First-principles data

We ran r2SCAN on Nb6O13 in C2/m and found that its interband ε2 averaged over 800–2500 nm is 7.8.
When Pd5Pt6Zn in Immm is calculated with r2SCAN, the interband ε2 averaged over 800–2500 nm is 64.
When SrPdGaSi2 in I-4m2 is calculated with r2SCAN, the interband ε2 averaged over 800–2500 nm is 21.
When Pd8Ge2As in Immm is calculated with r2SCAN, the interband ε2 averaged over 800–2500 nm is 48.
When Sc4NiZn3 in P4/mmm is calculated with r2SCAN, the interband ε2 averaged over 800–2500 nm is 16.
We ran r2SCAN on ThTcAl in Pnma and found that its interband ε2 averaged over 800–2500 nm is 42.
When ZrCuSiP in P4/nmm is calculated with r2SCAN, the interband ε2 averaged over 800–2500 nm is 26.
We ran r2SCAN on MgRh2Ge2 in I4/mmm and found that its interband ε2 averaged over 800–2500 nm is 21.
We ran r2SCAN on KPt4B4 in I4/m and found that its interband ε2 averaged over 800–2500 nm is 30.
When MgPt7Sb2P2 in I4/mmm is calculated with r2SCAN, the interband ε2 averaged over 800–2500 nm is 45.
When Y5ScAg6 in Cmmm is calculated with r2SCAN, the interband ε2 averaged over 800–2500 nm is 28.
We ran r2SCAN on AgAu12Zn3 in P4/mmm and found that its interband ε2 averaged over 800–2500 nm is 28.
We ran r2SCAN on CoNiSi4 in P4/mmm and found that its interband ε2 averaged over 800–2500 nm is 12.
We ran r2SCAN on Ba4Pt2Ag5 in P2/m and found that its interband ε2 averaged over 800–2500 nm is 23.
When NbVNi6 in Pmm2 is calculated with r2SCAN, the interband ε2 averaged over 800–2500 nm is 42.
When Ba2IrPdGa6 in R-3m is calculated with r2SCAN, the interband ε2 averaged over 800–2500 nm is 37.